DFT results

* C2H8B2F6LiNO (Cmcm, #63): r²SCAN+rVV10 heat capacity at 50 K and constant volume 46 J/(mol K), heat capacity at 100 K and constant volume 105 J/(mol K), heat capacity at 200 K and constant volume 193 J/(mol K), heat capacity at 298 K and constant volume 252 J/(mol K), heat capacity at 600 K and constant volume 361 J/(mol K), heat capacity at 1000 K and constant volume 426 J/(mol K)
* SiPN3 (P21): r²SCAN heat capacity at 50 K and constant volume 2.5 J/(mol K), heat capacity at 100 K and constant volume 15.0 J/(mol K), heat capacity at 200 K and constant volume 43.5 J/(mol K), heat capacity at 298 K and constant volume 66.0 J/(mol K), heat capacity at 600 K and constant volume 100.5 J/(mol K), heat capacity at 1000 K and constant volume 114.5 J/(mol K)
* hexagonal-diamond Ge (P63/mmc): r²SCAN, harmonic ratio of upper to lower edge energy of the lowest-energy phonon gap with the r2SCAN meta-GGA (taken as 1 if gapless) 1, E$_{ZPE}$ (r2SCAN) 35.5 meV atom⁻¹, lattice vibrational entropy (r2SCAN, T = 298 K) 31.6 J/(mol K); vs measured: Ge (Fd-3m): standard entropy = 31.17 J/(mol K) (298 K)
* In$_4$Ni (Im$\bar{3}$m, cubic): PBEsol+DMFT γ 6.375 mJ/(mol K²)